crystal & space group & functional & remark & result \\
\hline
CrPbLi2O4 & No. 121 & AM05+U & - & cell volume V (16 atoms) 192.9 Å³; volume per atom 12.06 Å³ \\
CuNiCo & No. 156 & GGA-PBEsol & - & cell volume V (Z = 1) 32.03 Å³; volume per atom 10.68 Å³ \\
HoIr2Si2 & I4/mmm & r2SCAN meta-GGA & - & cell volume V (10 atoms) 162.5 Å³; volume per atom 16.25 Å³ \\
Fe2Co3Ge & P-3m1 & r2SCAN meta-GGA & - & cell volume V (12 atoms) 138.7 Å³; volume per atom 11.56 Å³ \\
NbV2Ge2 & P4/mbm & GGA-PBE & - & cell volume V (10 atoms) 151.8 Å³ \\
PbSi2N4 & Cc & GGA-PBE & - & cell volume V (Z = 4) 342.3 Å³ \\
HfSnSi2O8 & No. 44 & GGA-PBEsol & - & cell volume V 242.1 Å³; number of formula units Z 2; volume per atom 10.09 Å³ \\
Zn3PbTeSe3 & No. 6 & DFT-LDA & - & cell volume V 201.1 Å³; number of atoms in the cell 8 \\
Al2Ru & No. 139 & MACE-MPA-0 (machine-learned potential) & - & cell volume V (6 atoms) 82.71 Å³ \\
MoVGe4 & No. 26 & PET-OMat-S (machine-learned potential) & - & cell volume V (12 atoms) 189.7 Å³ \\
AlMoTiN & No. 187 & PET-MAD-S 1.6 (machine-learned potential) & - & cell volume V 104.5 Å³; number of formula units Z 2 \\
SnZnO3 & No. 38 & MS1 & - & cell volume V 170.3 Å³; number of formula units Z 2 \\
AuAgRh4La4 & No. 12 & HISS & - & cell volume V 470.9 Å³; number of formula units Z 2; volume per atom 23.54 Å³ \\
LiBiHg2S4 & I-42m & r²SCAN+rVV10 & - & cell volume V 410.1 Å³; number of atoms in the cell 16 \\
CsRbNaAlH6 & F-43m & r2SCAN meta-GGA & - & cell volume V 602.0 Å³; number of formula units Z 4 \\
Al3InP2Sb2 & No. 6 & GGA-PBE & - & cell volume V (8 atoms) 210.5 Å³; volume per atom 26.31 Å³ \\
Al3Ga2V11 & No. 115 & GGA-PBE & - & cell volume V 222.6 Å³; number of atoms in the cell 16 \\
Cs6OCl4 & No. 167 & MACE-MPA-0 (machine-learned potential) & - & cell volume V (hexagonal axes) 2692 Å³; number of atoms in the cell 66 \\
Lu2AsSb & No. 166 & SevenNet-l3i5 (machine-learned potential) & - & cell volume V (hexagonal axes) 309.5 Å³; number of atoms in the cell 12 \\
Zn2Cd3Se3TeS & No. 8 & HSE06 hybrid DFT & - & cell volume V (20 atoms) 536.6 Å³ \\
CuSeO3 & Pbca & r²SCAN+U & - & cell volume V 515.6 Å³; number of atoms in the cell 40 \\
SrLaCoO4 & I4mm & r²SCAN+U & - & cell volume V (14 atoms) 177.8 Å³ \\
Cu2LaCaGe4 & No. 38 & r2SCAN meta-GGA & - & cell volume V (16 atoms) 314.2 Å³; volume per atom 19.64 Å³ \\
Y3Si & No. 166 & GGA-PBEsol & - & cell volume V (hexagonal axes, 12 atoms) 332.5 Å³ \\
Tl2LaAcTe4 & No. 10 & GGA-PBEsol & - & cell volume V 297.9 Å³; number of atoms in the cell 8; volume per atom 37.23 Å³ \\
KO8 & No. 1 & r2SCAN meta-GGA & - & cell volume V 148.5 Å³; number of atoms in the cell 9; volume per atom 16.50 Å³ \\
Zr2O2TeS & No. 74 & MACE-MPA-0+D3(BJ) (machine-learned potential) & - & cell volume V (Z = 4) 413.5 Å³ \\
GaAtBr & No. 1 & r²SCAN+rVV10 & - & cell volume V 233.2 Å³; number of atoms in the cell 6 \\
Al4Cd2S7O & No. 160 & GGA-PBEsol & - & cell volume V (hexagonal axes, 42 atoms) 752.0 Å³; volume per atom 17.91 Å³ \\
Ir4Cd & R-3m & GGA-PBEsol & - & cell volume V (hexagonal axes) 222.2 Å³; number of formula units Z 3 \\
PaAsSe & No. 129 & mBEEF & doubtful & cell volume V 131.6 Å³; number of formula units Z 2 \\
ZnK2Si2O6 & No. 20 & r2SCAN meta-GGA & - & cell volume V (Z = 4) 627.0 Å³ \\